Simulation summary

* Au-Sn-Bi compound Au<sub>4</sub>Sn<sub>2</sub>Bi<sub>3</sub> [C2/m]: DFT (r2SCAN) unit cell volume 452.3 Å³, number of atoms in the cell 18
* MgSiN2 [P-6m2]: MACE-MPA-0 (machine-learned potential) unit cell volume 41.58 Å³, number of atoms in the cell 4, volume per atom 10.40 Å³
* LiV<sub>4</sub>TlC<sub>42</sub>S<sub>8</sub> [P3]: DFT (r2SCAN) volume of the conventional unit cell (Z = 1) 712.3 Å³, volume per atom 12.72 Å³
* PdIn<sub>2</sub>GeTe<sub>5</sub> [P3m1]: r2SCAN+rVV10 unit-cell volume (9 atoms) 271.5 Å³
* NaAg2AlF6 [P21/c]: r2SCAN+rVV10 conventional cell volume 242.6 Å³, number of formula units Z 2, volume per atom 12.13 Å³
* yttrium aluminum gallium nitride YAl<sub>3</sub>Ga<sub>2</sub>N<sub>6</sub> [P3m1]: PET-MAD-S 1.6 (machine-learned potential) volume of the conventional unit cell 115.7 Å³, number of formula units Z 1
* gold aluminum germanide Au<sub>4</sub>AlGe [C2/c]: DFT (r2SCAN) conventional cell volume (Z = 4) 432.5 Å³
* Ru-Co compound RuCo [Pmma]: DFT (PBEsol) unit cell volume 46.86 Å³, number of atoms in the cell 4